First-principles data

r2SCAN gives Tb5Ni2In4 [Pbam] a Tb 5d PDOS per atom integrated over occupied states of 2.2, a terbium 5d band centre (filled states only, Fermi level at zero) of -2.05 eV, a Ni 3d PDOS per atom integrated over occupied states of 8.9, a nickel 3d band centre (filled states only, Fermi level at zero) of -1.93 eV, an In 5s PDOS per atom integrated over occupied states of 1.1 and an indium 5s band centre (filled states only, Fermi level at zero) of -5.85 eV.
r2SCAN predicts that Ca4AuInPb2 [R-3m] has an Au 5d PDOS per atom integrated over occupied states of 9.9, a gold 5d band centre (filled states only, Fermi level at zero) of -4.52 eV, an In 5s PDOS per atom integrated over occupied states of 1.7, an indium 5s band centre (filled states only, Fermi level at zero) of -5.31 eV, an In 5p PDOS per atom integrated over occupied states of 2.3 and an indium 5p band centre (filled states only, Fermi level at zero) of -2.21 eV.